Calculated properties

With SevenNet-0 (machine-learned potential), we obtain for orthorhombic cesium copper bromide CsCu2Br3 in No. 63 a unit cell volume (Z = 4) of 743.6 Å³ and a volume per atom of 30.99 Å³. With PBEsol, we obtain for hexagonal tantalum zirconium nitride TaZrN2 in No. 174 a unit cell volume (Z = 3) of 145.4 Å³. Calculations on rhombohedral ordered Zn0.2Cd0.8Se in No. 160 with PBEsol yield a unit cell volume (hexagonal axes) of 808.2 Å³, a number of atoms in the cell of 30 and a volume per atom of 26.94 Å³. Calculations on rhombohedral NbAgCoNi3 intermetallic in No. 160 with LDA yield a unit cell volume (hexagonal axes, 18 atoms) of 213.7 Å³ and a volume per atom of 11.87 Å³.